Computed values

Formula	Symmetry	System	Method	Result
trigonal Fe2Al	No. 164	-	DFT (r2SCAN)	lowest formation energy of an AB + BA antisite defect pair 0.67 eV
rhombohedral GeBi2Se4	No. 166	2D sheet, 1 layer thick	hybrid DFT (HSE06)	surface IP 6.1 eV
orthorhombic In6NPSb4	No. 25	neutral V_In defect (next to 2 N), 24-atom host supercell	SCAN+rVV10	D(E) averaged from about 0.4 eV below to about 0.4 eV above EF 0.289 states/eV per atom
monoclinic MgAgAlSe3	No. 8	-	PET-OMat-S (machine-learned potential)	mean atomic volume 26 Å³ per atom